## Pt
PBEsol results
cell volume V (4 atoms): 60.17 Å³
volume per atom: 15.04 Å³

## monoclinic SnCaK2S4 (P2/m)
PET-OMat-S (machine-learned potential) results
cell volume V: 206.8 Å³
number of atoms in the cell: 8

## LuSc3C2F4 (Cm)
PET-MAD-S 1.6+D3(BJ) (machine-learned potential) results
remark: doubtful: it relaxed to a cell whose proportions differ from the given one's by over 8%
cell volume V: 249.8 Å³
number of atoms in the cell: 20

## hexagonal HfN (P6_3/mmc)
r2SCAN results
cell volume V (8 atoms): 93.04 Å³

## tetragonal CdS (P4_2/mnm)
r2SCAN results
cell volume V (8 atoms): 213.3 Å³

## Zr48Si15As (P1)
r2SCAN results
cell volume V: 1324 Å³
number of formula units Z: 1

## orthorhombic NiFeB2 (Pmn2_1)
PBEsol results
cell volume V: 61.87 Å³
number of formula units Z: 2

## trigonal GaPtGe (P3m1)
r2SCAN results
cell volume V (9 atoms): 159.7 Å³
volume per atom: 17.74 Å³

## triclinic C12H14O10 (P-1)
r2SCAN+rVV10 results
cell volume V (72 atoms): 637.2 Å³
volume per atom: 8.850 Å³

## tetragonal MgCa4O5 (I4)
r2SCAN+rVV10 results
cell volume V (Z = 2): 256.8 Å³
volume per atom: 12.84 Å³

## La2MgTiO6 (P21/c)
r2SCAN results
cell volume V: 244.2 Å³
number of atoms in the cell: 20

## trigonal Al2Ga2YCa (P-3m1)
r2SCAN results
cell volume V (Z = 1): 136.1 Å³
volume per atom: 22.68 Å³

## rhombohedral Sc2MgO (R-3m)
MS2 results
cell volume V (hexagonal axes, 12 atoms): 207.6 Å³
volume per atom: 17.30 Å³

## Ca3Cd2 (Immm)
r2SCAN results
cell volume V (Z = 2): 316.3 Å³

## monoclinic SnNaICl2 (P2_1/m)
r2SCAN+rVV10 results
cell volume V: 311.3 Å³
number of atoms in the cell: 10

## rhombohedral MgPoO3 (R-3)
r2SCAN results
cell volume V (hexagonal axes): 386.1 Å³
number of atoms in the cell: 30
volume per atom: 12.87 Å³

## anatase-type ZrO2
PET-OMat-S+D3(BJ) (machine-learned potential) results
cell volume V: 172.7 Å³
number of formula units Z: 4

## chalcopyrite ZnGeAs2
MS2 results
cell volume V (16 atoms): 353.6 Å³

## Ta2ReS4Se2 (P3m1)
rVV10 results
cell volume V (Z = 1): 186.8 Å³

## InVO4 (I41/amd)
PET-OMAD-S (machine-learned potential) results
cell volume V: 292.6 Å³
number of formula units Z: 4

## monoclinic IrSe2 (C2/m)
r2SCAN results
cell volume V: 351.2 Å³
number of formula units Z: 6

## L10 MnGa (P4/mmm)
PBE results
cell volume V: 26.84 Å³
number of formula units Z: 1

## hexagonal Ir2LaP (P6_222)
r2SCAN results
cell volume V (Z = 3): 225.7 Å³

## tetragonal BiOI (P4/nmm)
PET-OMAD-S+D3(BJ) (machine-learned potential) results
cell volume V (Z = 2): 135.1 Å³
volume per atom: 22.52 Å³